Simulation summary

| crystal | space group | method | result |
|---|---|---|---|
| Ag2ScInSe4 | I-4 | r²SCAN+rVV10 | Ag root mean square displacement (1D RMSD) at 0 K 0.061 Å; Sc root mean square displacement (1D RMSD) at 0 K 0.053 Å; In root mean square displacement (1D RMSD) at 0 K 0.046 Å; Se root mean square displacement (1D RMSD) at 0 K 0.051 Å |
| BaBe2Si2O7 | Pmn21 | r2SCAN | Ba root mean square displacement (1D RMSD) at 0 K 0.039 Å; Be root mean square displacement (1D RMSD) at 0 K 0.058 Å; Si root mean square displacement (1D RMSD) at 0 K 0.040 Å; O root mean square displacement (1D RMSD) at 0 K 0.054 Å |